| compound | space group | theory | result |
|---|---|---|---|
| SrScAu2Ga2 | P-3m1, No. 164 | DFT-r2SCAN | energy above hull 0.0 meV/atom; cohesive energy 3.87 eV/atom; states at Fermi level 0.43 per eV per atom; unenhanced Sommerfeld coefficient 6.06 mJ/(mol K²); density 8.52 g/cm³; formation energy with spin-orbit coupling -0.835 eV/atom |
| HfCrN | P4/nmm, No. 129 | PBEsol+DMFT | electronic heat capacity coefficient γ 5.097 mJ/(mol K²) |